DFT results

At the r2SCAN+U level, Sr2CoO2Cl2 (I4/mmm) (at 300 K) shows a phonon frequency below which 50% of the heat is carried of 76 cm⁻¹ and a phonon frequency below which 90% of the heat is carried of 244 cm⁻¹.
According to DFT (r2SCAN), Zn2MoO4(TeO3) (P21, #4) has an avg. on-site spring constant k of Zn of 150 N/m, an avg. on-site spring constant k of Mo of 948 N/m, an avg. on-site spring constant k of Te of 477 N/m and an avg. on-site spring constant k of O of 242 N/m.
At the r2SCAN with HSE06 band edges level, Al on the Zn site in SrZnSn(PO4)2 (P-1, #2) shows a trap level Et − Ev (+/0) of 2.96 eV and a trap depth Ec − Et (+/0) of 1.57 eV.
According to DFT (r2SCAN), Ca2Pd2Cu4P5 (calcium palladium copper phosphide) (I4/mmm, #139) has a bulk modulus of 114 GPa.
At the DFT (r2SCAN) level, a (120)-oriented surface of wurtz-stannite Cu2FeSiS4 (top layer CuS, then FeS and CuS, from the bulk band edges) shows a conduction band minimum below the vacuum level of 4.20 eV.
According to DFT (r2SCAN), Gd2GeWO8 (I-4, #82) has a me* of 2.80 m₀.
According to rVV10, ordered InTe0.25Se0.5S0.25 (Cm, #8) (-3% biaxial strain in the (100) plane) has a softest optical mode frequency at q = 0 (negative if unstable) of 37.03 cm⁻¹.
At the DFT (r2SCAN) level, intermetallic Zr8Rh3Ag (P4/mmm, #123) (remark: metallic, and in good metals electrons carry most of the heat) shows a bulk-to-shear modulus ratio of 2.55, a longitudinal wave speed cL of 4.98 km/s, a transverse sound velocity of 2.53 km/s, a mean sound velocity vm of 2.83 km/s, a characteristic Debye temperature Θ of 312 K and a minimum lattice thermal conductivity κ_min of 0.76 W/(m·K).
According to DFT (r2SCAN), intermetallic Zr3NbBi (C2/m, #12) has a R(450 nm) of 53 %, a R(550 nm) of 53 %, a R(633 nm) of 56 % and a R(650 nm) of 56 %.
According to DFT (r2SCAN), intermetallic Ti6MnSn2 (P-62m, #189) has an average Bader volume of Ti of 13.1 Å^3, an average Bader volume of Mn of 21.9 Å^3 and an average Bader volume of Sn of 29.0 Å^3.
At the DFT (r2SCAN) level, BaTe2O6 (Cmcm, #63) shows a phonon contribution to the Helmholtz free energy (T = 50 K) of 63 meV atom⁻¹, a phonon contribution to the Helmholtz free energy (T = 100 K) of 60 meV atom⁻¹, a phonon contribution to the Helmholtz free energy (T = 200 K) of 48 meV atom⁻¹, a phonon contribution to the Helmholtz free energy (T = 298 K) of 28 meV atom⁻¹, a phonon contribution to the Helmholtz free energy (T = 600 K) of -69 meV atom⁻¹ and a phonon contribution to the Helmholtz free energy (T = 1000 K) of -254 meV atom⁻¹.
At the DFT-PBEsol level, a neutral Li vacancy in Ba2LiOsO6 (barium lithium osmium oxide) (Fm-3m, #225) (40-atom cell) shows a density of electronic states g(E) within roughly 0.4 eV on either side of the Fermi level of 0.457 states/eV per atom.